r²SCAN+rVV10 gives monoclinic Na2PaPo3 (C2/m) a unit-cell volume (24 atoms) of 828.5 Å³.
r2SCAN meta-GGA gives tetragonal FeZn2 (I4/mmm) a unit-cell volume of 78.39 Å³ and a number of formula units Z of 2.
r²SCAN50 gives Cs2YbCl4 (I4/mmm) a unit-cell volume (Z = 2) of 508.7 Å³.
r2SCAN meta-GGA gives orthorhombic BaEr2MnO5 (Immm) a unit-cell volume (18 atoms) of 251.3 Å³ and a volume per atom of 13.96 Å³.
PET-OMat-S (machine-learned potential) gives Ruddlesden–Popper Cs2CdCl4 (I4/mmm) a unit-cell volume of 496.4 Å³ and a number of formula units Z of 2.
r2SCAN meta-GGA gives K2SnGeBr6 (Pm) a unit-cell volume of 352.0 Å³ and a number of formula units Z of 1.
revPBE predicts that rhombohedral CaY2CrO6 (R-3) has a unit-cell volume (hexagonal axes) of 397.4 Å³ and a number of formula units Z of 3.
DFT (PBEsol) gives MgS (F-43m) a unit-cell volume (8 atoms) of 180.3 Å³.
r²SCAN+rVV10 predicts that wurtz-stannite Cu2MgSiSe4 has a unit-cell volume (Z = 2) of 346.9 Å³.
PET-OMAD-S (machine-learned potential) gives ScPbS2 (P4/mmm) a unit-cell volume of 86.37 Å³ and a number of formula units Z of 1.
r2SCAN meta-GGA predicts that tetragonal Ga5AlSn (P4/mmm) has a unit-cell volume (Z = 1) of 138.7 Å³.
DFT (PBEsol) predicts that hexagonal YTiZr6 (P-6m2) has a unit-cell volume (8 atoms) of 180.1 Å³.